We ran r2SCAN+U on MgMnSbO$_{6}$ (space group No. 163) and found that its energy above hull is 150 meV/atom, its states at Fermi level is 0.48 per eV per atom, its unenhanced Sommerfeld coefficient is 10.08 mJ/(mol K²), its density is 5.10 g/cm³ and its formation energy with spin-orbit coupling is -1.844 eV/atom.